With r2SCAN shifted to the HSE06 gap, we obtain for Sr3SeF3 (R-3) a theoretical onset above band gap of 0.27 eV, an onset of direct absorption at 10 per μm of 1.60 eV and an efficiency of an ideal solar cell 0.5 μm thick by direct absorption of 24.1 %.
With r2SCAN shifted to the HSE06 gap, we obtain for AgCdAsO4 (Fdd2) a theoretical onset above band gap of 0.73 eV, an onset of direct absorption at 10 per μm of 4.67 eV, a direct absorption at 589 nm of 0.00 per μm and an efficiency of an ideal solar cell 0.5 μm thick by direct absorption of 6.9 %.
Calculations on C9H10N4O4 (P-1) with r2SCAN+rVV10 shifted to the HSE06 gap yield a theoretical onset above band gap of 0.01 eV, an onset of direct absorption at 10 per μm of 2.79 eV, a direct absorption at 589 nm of 0.00 per μm and an efficiency of an ideal solar cell 0.5 μm thick by direct absorption of 8.7 %.
With r2SCAN shifted to the HSE06 gap, we obtain for Na2Ge3P3 (C2/m) a theoretical onset above band gap of 0.58 eV, an onset of direct absorption at 10 per μm of 2.72 eV, a direct absorption at 589 nm of 0.27 per μm and an efficiency of an ideal solar cell 0.5 μm thick by direct absorption of 13.3 %.
Calculations on NaAg2HfF8 (P2/m) with r2SCAN+rVV10 shifted to the HSE06 gap yield a theoretical onset above band gap of 0.01 eV and an onset of direct absorption at 10 per μm of 1.18 eV.
Calculations on Cs2LiCuCl6 (I4/mmm) with r2SCAN+rVV10 shifted to the HSE06 gap yield a theoretical onset above band gap of 0.13 eV, an onset of direct absorption at 10 per μm of 1.70 eV and an efficiency of an ideal solar cell 0.5 μm thick by direct absorption of 26.1 %.
With r2SCAN+U shifted to the HSE06 gap, we obtain for Mn2O(PO4)2 (Pnma) a theoretical onset above band gap of 0.16 eV, an onset of direct absorption at 10 per μm of 3.15 eV, a direct absorption at 589 nm of 0.22 per μm and an efficiency of an ideal solar cell 0.5 μm thick by direct absorption of 16.7 %.
Calculations on BiThNSe2 (P4/nmm) with r2SCAN+rVV10 shifted to the HSE06 gap yield a theoretical onset above band gap of 0.28 eV, an onset of direct absorption at 10 per μm of 1.29 eV, a direct absorption at 589 nm of 47 per μm and an efficiency of an ideal solar cell 0.5 μm thick by direct absorption of 19.9 %.